DFT results

ZrCuSiAs in P4/nmm, #129
functional: SOGGA
volume of the unit cell: 124.5 Å³
number of formula units Z: 2

Li2Sn2O5 in Ccc2, #37
functional: DFT (PBEsol)
volume of the conventional unit cell: 543.6 Å³
number of formula units Z: 4

Cs2V2Al2O7 in Cm, #8
functional: PBE+U
unit cell volume (Z = 2): 516.1 Å³

ordered ZnSe0.5S0.5 in P-4m2, #115
functional: PET-MAD-S 1.6 (machine-learned potential)
unit cell volume: 84.52 Å³
number of atoms in the cell: 4
volume per atom: 21.13 Å³

CeNiBN in P4/nmm
functional: DFT (r2SCAN)
cell volume V (Z = 2): 96.64 Å³
volume per atom: 12.08 Å³

CaPdPO6 in P312, #149
functional: hybrid DFT (HSE06)
unit cell volume (9 atoms): 102.2 Å³

CGa4Cl6O in R3m
functional: r2SCAN+D3(BJ)
volume of the conventional unit cell (hexagonal axes, Z = 3): 908.3 Å³
volume per atom: 25.23 Å³

Ho5Mg3P5S2 in P3m1, #156
functional: DFT (PBEsol)
conventional cell volume (Z = 1): 315.5 Å³

Au2PbP2 in Cmcm, #63
functional: DFT (r2SCAN)
unit-cell volume (20 atoms): 423.0 Å³

BaCa2Co6O12 in P-6, #174
functional: PBE+U
unit-cell volume (21 atoms): 233.3 Å³

Ge2N2O in Cmc21
functional: DFT (r2SCAN)
unit cell volume: 276.0 Å³
number of atoms in the cell: 20

Cs2Na2OAt2 in I4/mmm, #139
functional: SG4
unit cell volume: 514.2 Å³
number of atoms in the cell: 14

Rb2Ga2As2O7 in P-3m1
functional: hybrid DFT (HSE06)
conventional cell volume: 240.0 Å³
number of atoms in the cell: 13

MgHfPd2 in Fm-3m, #225
functional: DFT (r2SCAN)
unit cell volume (Z = 4): 271.7 Å³

CO2 (carbon dioxide) in Fd-3m, #227
functional: DFT (LDA)
volume of the conventional unit cell (24 atoms): 246.5 Å³

SrSnC in P4/nmm, #129
functional: rVV10
unit cell volume: 141.9 Å³
number of atoms in the cell: 6